DFT results

compound & symmetry & system & theory & result \\
\hline
Ni$_{2}$Mn$_{3}$O$_{8}$ (nickel manganese oxide) & C2/m, no. 12 & transition: Curie & r²SCAN+U fit to orders, mean field & mean-field Curie temperature by the fit to orders 261 K \\
NiF$_{3}$ (nickel fluoride) & C2/c, no. 15 & - & r²SCAN+U fit to orders, mean field & mean-field Curie temperature by the fit to orders 278 K \\
CdNi$_{4}$Mn$_{7}$F$_{24}$ (cadmium nickel manganese fluoride) & P312, no. 149 & transition: Curie & r²SCAN+U fit to orders & mean-field Curie temperature by the fit to orders 95 K; Curie-Weiss temperature by the fit to orders -61 K; magnon bandwidth by the fit to orders 38 meV; spin-wave stiffness by the fit to orders 36 meV Å² \\